{"formula": "Sc3WB7", "sg": "Cmcm", "xc": "r2SCAN", "ε2^inter(0.5 eV)": 62, "ε2^inter(0.75 eV)": 28, "ε2^inter(1 eV)": 30, "ε2^inter(1.25 eV)": 26, "ε2^inter(1.5 eV)": 18, "ε2^inter(2 eV)": 16}
{"formula": "NaTeBr4", "sg": "Cccm, orthorhombic", "xc": "HSE06", "computed band gap Eg [eV]": 0.00}
{"formula": "Pt2CuGe4", "sg": "R-3m, rhombohedral", "xc": "r2SCAN", "number of 5d electrons per platinum atom in filled states": 8.9, "occupied Pt 5d band center relative to the Fermi level [eV]": -4.35, "number of 3d electrons per copper atom in filled states": 9.7, "occupied Cu 3d band center relative to the Fermi level [eV]": -3.37, "number of 4s electrons per germanium atom in filled states": 1.6, "occupied Ge 4s band center relative to the Fermi level [eV]": -8.64}
{"formula": "Pt2CoAl", "sg": "I4/mmm, tetragonal", "xc": "r2SCAN", "modulus of elasticity in shear [GPa]": 96.4, "E-modulus [GPa]": 252, "Poisson coefficient": 0.31, "ρ_calc [g/cc]": 14.3, "bulk modulus B [GPa]": 216, "Ranganathan–Ostoja-Starzewski anisotropy index": 0.42}
{"formula": "CuInTe2", "sg": "I-42d", "case": "interstitial H", "xc": "r2SCAN+rVV10 with HSE06 band edges", "(-1/+1) level relative to the valence band maximum [eV]": 0.53, "(-1/+1) level's depth below the conduction band minimum [eV]": 0.49}
{"formula": "fluorite uranium dioxide", "xc": "r2SCAN+U", "spacing between the uppermost valence band and the next one of like spin [eV]": 0.19}
{"formula": "DyFe2Ge2(001) surface", "sg": "I4/mmm, tetragonal", "case": "Dy termination above Ge and, on the other side, Ge termination above 2 Fe", "xc": "r2SCAN", "avg. surface energy γs [J/m²]": 1.68, "mean tensile surface stress τ (in-plane average) [N/m]": 0.0}
{"formula": "Lu3TaO7", "sg": "C222_1, orthorhombic", "xc": "GW (G0W0 from r2SCAN)", "computed direct gap Eg^dir [eV]": 5.75, "quasiparticle renormalization factor Z at the VBM": 0.78, "Z_CBM": 0.81, "computed SOC-corrected band gap [eV]": 5.50, "computed minimum vertical band gap in the presence of SOC [eV]": 5.63}
{"formula": "Ti5VIr6", "sg": "Immm, orthorhombic", "xc": "r2SCAN", "DOS at EF [per eV per atom]": 0.42}
{"formula": "In0.625Al0.25Ga0.125As/GaAs1−xSbx (x = 0.125) heterostructure (substrate: InP(001))", "xc": "HSE06 with spin–orbit coupling", "conduction band step from the first layer to the second layer [eV]": 0.0136, "valence band step from the second layer to the first layer [eV]": -0.369, "computed bandgap of the first layer [eV]": 0.924, "computed bandgap of the second layer [eV]": 0.569}
{"formula": "Sc6C2O2N", "sg": "C2/m, monoclinic", "xc": "r2SCAN", "average net Bader charge per Sc atom [e]": 1.67, "average net Bader charge per C atom [e]": -2.21, "average net Bader charge per O atom [e]": -1.53, "average net Bader charge per N atom [e]": -1.94}
{"formula": "CeNi2Ge2(100) surface", "sg": "I4/mmm, tetragonal", "case": "6.1 Å thick layer", "xc": "PET-OMat-S (machine-learned potential)", "surface energy γ [J/m²]": 1.31}